First-principles data

formula	space group	case	functional	κl,avg (300 K, BTE, r2SCAN, mass of one element modified) [W/(m K)]	lattice thermal conductivity along the most conductive direction at 300 K (BTE, r2SCAN, atomic mass of one element changed) [W/(m K)]	lowest directional κL at 300 K (r2SCAN, phonon BTE, mass of one element altered) [W/(m K)]	r2SCAN-BTE phonon thermal conductivity anisotropy factor (highest/lowest direction) at 300 K after changing the atomic mass of one element	r2SCAN BTE isotope-pure κph at T = 300 K, averaged over directions, with one element assigned a different mass [W/(m K)]	mean relative phonon linewidth at 300 K (BTE, r2SCAN, one element's mass changed) [%]
Nd2GeBr2	P-3m1	temperature: 300, mass of: Br, mass: 287.6	Boltzmann equation in r²SCAN+rVV10, with Br's mass set to 287.6	2.34	3.26	0.50	6.52	2.38	2.45
icosahedral boron arsenide (B6As)	-	temperature: 300, mass of: As, mass: 16.0	Boltzmann equation in r²SCAN, with As's mass set to 16	174.16	175.61	171.25	1.03	199.89	0.15
Os2GeSi2	Pbcn	temperature: 300, mass of: Ge, mass: 28.1	Boltzmann equation in r²SCAN, with Ge's mass set to 28.1	7.38	9.05	6.50	1.39	7.48	1.30